DFT results

[PBEsol] Ba3SrZn2As2Sb2 (Pm): cell volume V = 327.1 Å³, number of formula units Z = 1
[HSE06] Pd3Ag2Cu2 (C2/m): cell volume V = 208.7 Å³, number of formula units Z = 2
[PBE] Ca2GaSbO6 (P4/mmm): cell volume V (Z = 1) = 122.8 Å³
[r2SCAN+rVV10] RbSbF6 (R-3): cell volume V (hexagonal axes) = 368.2 Å³, number of atoms in the cell = 24
[r2SCAN+rVV10] CsTbMgTe3 (Cmcm): cell volume V (24 atoms) = 891.8 Å³, volume per atom = 37.16 Å³
[r2SCAN] La2Pt2Al (C2/c): cell volume V (Z = 4) = 461.2 Å³, volume per atom = 23.06 Å³
[PET-OMAD-S (machine-learned potential)] Ca2AgN (Cmcm): cell volume V (16 atoms) = 314.3 Å³
[PBEsol] Na2BaBe2F8 (R-3m): cell volume V (hexagonal axes) = 481.2 Å³, number of atoms in the cell = 39, volume per atom = 12.34 Å³
[r2SCAN] Sc3NiIn (P63/mmc): cell volume V (Z = 2) = 212.4 Å³
[r2SCAN] VMn2C2 (Cmcm): cell volume V (20 atoms) = 193.4 Å³
[r2SCAN+rVV10] BaLaAgSe3 (Pnma): cell volume V = 666.0 Å³, number of formula units Z = 4
[PBEsol] SnSi5C2 (Pmm2): cell volume V = 115.7 Å³, number of formula units Z = 1
[r2SCAN] Sr3Ca7Ga4 (C2/m): cell volume V (28 atoms) = 943.3 Å³
[r2SCAN+rVV10] MgAl2Te4 (I-4): cell volume V (Z = 2) = 450.9 Å³
[r2SCAN+U] Sr2NiIrO6 (P21/c): cell volume V = 243.6 Å³, number of formula units Z = 2, volume per atom = 12.18 Å³
[r2SCAN] Sm3O3(PO4) (P21/c): cell volume V (Z = 4) = 700.9 Å³
[PBE] Ta2GeSi3 (C2): cell volume V = 182.6 Å³, number of atoms in the cell = 12
[SevenNet-l3i5 (machine-learned potential)] AuAsTe (Pnma): cell volume V = 352.3 Å³, number of formula units Z = 4
[MACE-MPA-0 (machine-learned potential)] TiTa2Nb2N5 (C2/m): cell volume V = 213.8 Å³, number of atoms in the cell = 20
[r2SCAN+rVV10] HfZr2TaTe2 (P4mm): cell volume V (Z = 1) = 143.7 Å³
[r2SCAN] Na2GeS3 (P21/c): cell volume V = 562.8 Å³, number of atoms in the cell = 24, volume per atom = 23.45 Å³
[PET-MAD-S 1.6 (machine-learned potential)] CsRbF2 (R-3m): cell volume V (hexagonal axes) = 295.7 Å³, number of atoms in the cell = 12
[LDA] cubic Li3Bi: cell volume V (16 atoms) = 282.1 Å³, volume per atom = 17.63 Å³
[EAM (force field)] Pt2CuAl (P3m1): cell volume V (4 atoms) = 57.09 Å³